Computed values

* CaCrMnP2 (I-4m2): r²SCAN (remark: metallic, and in good metals electrons carry most of the heat) bulk over shear modulus 1.77, longitudinal sound speed 5.07 km/s, transverse sound speed 2.88 km/s, mean sound speed 3.20 km/s, Debye temperature 366 K, minimum lattice thermal conductivity 0.89 W/(m K)
* Mn(N2H5)2(SO4)2 (P-1): r2SCAN+U+rVV10 bulk over shear modulus 2.21, longitudinal sound speed 5.35 km/s, transverse sound speed 2.84 km/s, mean sound speed 3.17 km/s, Debye temperature 460 K, minimum lattice thermal conductivity 1.5 W/(m K)
* C12H12AgN3O5 (P-1): r2SCAN+rVV10 bulk over shear modulus 2.53, longitudinal sound speed 3.58 km/s, transverse sound speed 1.82 km/s, mean sound speed 2.04 km/s, Debye temperature 290 K, minimum lattice thermal conductivity 0.91 W/(m K)
* SrNi3In2 (P6/mmm): r²SCAN (remark: metallic, and in good metals electrons carry most of the heat) bulk over shear modulus 1.85, longitudinal sound speed 4.61 km/s, transverse sound speed 2.59 km/s, mean sound speed 2.88 km/s, Debye temperature 324 K, minimum lattice thermal conductivity 0.78 W/(m K)